First-principles data

EuBi2O4I (P4/mmm) by PBEsol => min. optical phonon freq. at Γ (imag. as negative) 55.84 cm^-1
Ba2AgAuO4 (C2/m), +3.38% shear strain between [100] and [001] by PET-OMAD-S (machine-learned potential) => min. optical phonon freq. at Γ (imag. as negative) 29.39 cm^-1
Cu3SeF2 (Immm), on the lattice of Ag3SeF2 by SevenNet-0 (machine-learned potential) (remark: doubtful: it relaxed to a cell whose proportions differ from the given one's by over 8%) => min. optical phonon freq. at Γ (imag. as negative) -51.96 cm^-1
YNi4Sn (Cmmm) by HSE06 => min. optical phonon freq. at Γ (imag. as negative) 81.27 cm^-1